First-principles data

compound  space group  functional  remark  result
MoK2Cl2F4  C2/m  r2SCAN+U  -  computed least direct gap 2.23 eV
CsTl2InCl6 (cesium thallium indium chloride)  R-3  HSE  -  computed least direct gap 4.88 eV; computed band gap with spin-orbit coupling 4.69 eV; computed least direct gap with spin-orbit coupling 4.70 eV
Ca2PtN2 (calcium platinum nitride)  I4/mmm  r²SCAN  -  computed least direct gap 0.34 eV; computed band gap with spin-orbit coupling 0.00 eV
LiCuMgF6 (lithium copper magnesium fluoride)  P42nm  HSE  -  computed least direct gap 4.12 eV
CsBaCrH6 (cesium barium chromium hydride)  P3m1  r²SCAN  -  computed least direct gap 3.08 eV
Nb2KPS10  Pca21  HSE  -  computed least direct gap 2.39 eV; computed band gap with spin-orbit coupling 2.38 eV
Tl2PmTbS4 (thallium promethium terbium sulfide)  P2/m  r2SCAN+rVV10  4f levels left out  computed least direct gap 1.83 eV; computed band gap with spin-orbit coupling 1.71 eV; computed least direct gap with spin-orbit coupling 1.81 eV
indium(III) chloride (InCl3)  C2/m  HSE06+D3  -  computed least direct gap 5.05 eV
LiCa3OsO6  R-3c  PBE0  -  computed least direct gap 3.50 eV
BiTiSbO6  P312  HSE  -  computed least direct gap 3.09 eV
Co2O(CO3)2  C2  HSE  -  computed least direct gap 3.10 eV
Tl2CoNp3O12 (thallium cobalt neptunium oxide)  C2/m  r²SCAN  -  computed least direct gap 0.67 eV; computed band gap with spin-orbit coupling 0.52 eV
ordered In0.5GaAl0.5O3  P21/m  HSE  -  computed least direct gap 4.14 eV
Sr4GeS5  I4  r2SCAN+rVV10  -  computed least direct gap 2.99 eV
ordered Hf0.5Zr0.5S3  Pm  HSE  -  computed least direct gap 2.02 eV
InAlO3  P63/mmc  HSEsol  -  computed least direct gap 4.51 eV; density 5.94 g/cm³; energy above competing phases 38 meV/atom